SrCoP2O7 (space group P21/c)
functional: r2SCAN+U
rms displacement along one axis at 0 K (Sr): 0.041 Å
rms displacement along one axis at 0 K (Co): 0.043 Å
rms displacement along one axis at 0 K (P): 0.040 Å
rms displacement along one axis at 0 K (O): 0.059 Å

monoclinic UPbBa2S6 (space group C2/m)
functional: r2SCAN+rVV10
volume: 28 Å³/atom

orthorhombic TiSc2N3 (space group Cmmm)
functional: MACE-MPA-0 (machine-learned potential)
volume: 11 Å³/atom

monoclinic HfO2 (space group P21/c), +3% shear strain between [010] and [001]
functional: r2SCAN
energy relative to the unstrained cell: 3.349 meV/atom
shear stress: 3.132 GPa